First-principles data

According to PET-OMAD-S (machine-learned potential), tetragonal NbCu<sub>3</sub> (space group I4/mmm) has a frequency of the lowest Γ-point optical mode (negative values denote imaginary frequencies) of 166.5 1/cm.
According to DFT (PBEsol), SnSi3 (space group P-3m1) (at 4.5 GPa) has a frequency of the lowest Γ-point optical mode (negative values denote imaginary frequencies) of 43.76 1/cm, a directionally averaged lattice thermal conductivity κ<sub>L</sub> at room temperature of 29.38 W m-1 K-1, a κ<sub>L</sub> perpendicular to c at room temperature of 34.93 W m-1 K-1, a lattice thermal conductivity parallel to c (300 K) of 18.28 W m-1 K-1 and a lattice thermal conductivity (κ<sub>xx</sub> + κ<sub>yy</sub> + κ<sub>zz</sub>)/3 at room temperature with one isotope per element of 31.49 W m-1 K-1.
At the DFT (PBEsol) level, KTlHfF6 (space group P312) shows a frequency of the lowest Γ-point optical mode (negative values denote imaginary frequencies) of -25.14 1/cm, an average high-frequency dielectric constant of 2.235, a long-wavelength index of refraction (isotropic average) of 1.495 and a birefringence n<sub>∥</sub> − n<sub>⊥</sub> relative to the optic axis of -0.098.
According to DFT (PBEsol), In2GaAlSb3As (space group P1) has a frequency of the lowest Γ-point optical mode (negative values denote imaginary frequencies) of 45.73 1/cm.
According to SevenNet-0 (machine-learned potential), tetragonal Zr<sub>4</sub>NiZn<sub>3</sub> (space group P4/mmm) has a frequency of the lowest Γ-point optical mode (negative values denote imaginary frequencies) of 53.23 1/cm.
According to r2SCAN meta-GGA, trigonal Rh<sub>2</sub>In<sub>3</sub> (space group P-3m1) (under uniaxial strain of -1.6% in the [0001] direction) has a frequency of the lowest Γ-point optical mode (negative values denote imaginary frequencies) of 103.8 1/cm.
According to r2SCAN meta-GGA, TiAl3-type Pd<sub>3</sub>In (under uniaxial strain of +0.75% in the [110] direction) has a frequency of the lowest Γ-point optical mode (negative values denote imaginary frequencies) of 131.3 1/cm.
According to PBEsol+D3(BJ), hexagonal BaZnOS (space group P6<sub>3</sub>mc) has a frequency of the lowest Γ-point optical mode (negative values denote imaginary frequencies) of 58.83 1/cm.
At the r2SCAN meta-GGA level, hexagonal delafossite ScCuO<sub>2</sub> (under uniaxial strain of -1% in the [0001] direction) shows a frequency of the lowest Γ-point optical mode (negative values denote imaginary frequencies) of 46.91 1/cm, an average high-frequency dielectric constant of 5.508, a long-wavelength index of refraction (isotropic average) of 2.347 and a birefringence n<sub>∥</sub> − n<sub>⊥</sub> relative to the optic axis of -0.196.
According to r2SCAN meta-GGA, Ru3Pt2Ni (space group P4/mmm) (+1.5% biaxial strain in the (100) plane) has a frequency of the lowest Γ-point optical mode (negative values denote imaginary frequencies) of 82.57 1/cm.
According to DFT (PBEsol), monoclinic ordered AgGaS<sub>0.5</sub>Se<sub>1.5</sub> (space group C2) ((001) in-plane biaxial strain of -0.8%) has a frequency of the lowest Γ-point optical mode (negative values denote imaginary frequencies) of 21.81 1/cm.
At the SOGGA level, hexagonal LiNbO<sub>2</sub> (space group P6<sub>3</sub>/mmc) (ε<sub>biax</sub> = +2% in the (10-10) plane, all other strains zero) shows a frequency of the lowest Γ-point optical mode (negative values denote imaginary frequencies) of 60.24 1/cm, an average high-frequency dielectric constant of 8.546 and a long-wavelength index of refraction (isotropic average) of 2.923.
At the DFT (PBEsol) level, YCd2AsO6 (space group R3) shows a frequency of the lowest Γ-point optical mode (negative values denote imaginary frequencies) of 79.51 1/cm, an average high-frequency dielectric constant of 4.801, a long-wavelength index of refraction (isotropic average) of 2.191 and a birefringence n<sub>∥</sub> − n<sub>⊥</sub> relative to the optic axis of -0.059.
At the SG4 level, CsKBr2 (space group R-3m) (at 3 GPa) shows a frequency of the lowest Γ-point optical mode (negative values denote imaginary frequencies) of 76.72 1/cm, an average high-frequency dielectric constant of 2.857, a long-wavelength index of refraction (isotropic average) of 1.690 and a birefringence n<sub>∥</sub> − n<sub>⊥</sub> relative to the optic axis of 0.016.
At the DFT (PBEsol) level, pyrophanite (TiMnO3) (space group R-3) (remark: not the ground state) shows a frequency of the lowest Γ-point optical mode (negative values denote imaginary frequencies) of 157.7 1/cm.
According to DFT (PBEsol), AlScO3 (space group P21/m) has a frequency of the lowest Γ-point optical mode (negative values denote imaginary frequencies) of 181.0 1/cm, an average high-frequency dielectric constant of 4.086, a directionally averaged lattice thermal conductivity κ<sub>L</sub> at room temperature of 7.727 W m-1 K-1, a lattice thermal conductivity (κ<sub>xx</sub> + κ<sub>yy</sub> + κ<sub>zz</sub>)/3 at room temperature with one isotope per element of 7.729 W m-1 K-1 and a long-wavelength index of refraction (isotropic average) of 2.021.
At the HSE06 hybrid DFT level, CrCdGaF6 (space group P312) shows a frequency of the lowest Γ-point optical mode (negative values denote imaginary frequencies) of 53.77 1/cm.
At the r2SCAN+D3(BJ) level, hexagonal TiClI<sub>3</sub> (space group P6<sub>3</sub>mc) (under 1.5 GPa pressure) shows a frequency of the lowest Γ-point optical mode (negative values denote imaginary frequencies) of 12.27 1/cm.
At the SevenNet-l3i5 (machine-learned potential) level, tetragonal Sr<sub>2</sub>TiRuO<sub>6</sub> (space group I4/m) (under 10 GPa pressure) shows a frequency of the lowest Γ-point optical mode (negative values denote imaginary frequencies) of 42.69 1/cm.
According to r2SCAN meta-GGA, tetragonal YbNi<sub>2</sub>Si<sub>2</sub> (space group I4/mmm) ((100) in-plane biaxial strain of +1.5%) has a frequency of the lowest Γ-point optical mode (negative values denote imaginary frequencies) of 125.8 1/cm.
At the HSE06 hybrid DFT level, orthorhombic LuInOS (space group Cmme) shows a frequency of the lowest Γ-point optical mode (negative values denote imaginary frequencies) of -127.7 1/cm.
According to PET-OMat-S (machine-learned potential), orthorhombic CaSi<sub>3</sub>Ge (space group Fmm2) has a frequency of the lowest Γ-point optical mode (negative values denote imaginary frequencies) of 72.70 1/cm.
According to r2SCAN meta-GGA, orthorhombic SnC (space group Imm2) (with the lattice vectors of GeC) has a frequency of the lowest Γ-point optical mode (negative values denote imaginary frequencies) of -36.03 1/cm.
According to HSE06 hybrid DFT, InGaPSb (space group P3m1) has a frequency of the lowest Γ-point optical mode (negative values denote imaginary frequencies) of 49.29 1/cm.